DFT results

r2SCAN predicts that Y2Th (space group R-3m) has an electronic DOS at the Fermi energy of 1.12 per eV per atom.

r2SCAN predicts that LaCu10In (space group Pmmm) has an electronic DOS at the Fermi energy of 0.39 per eV per atom.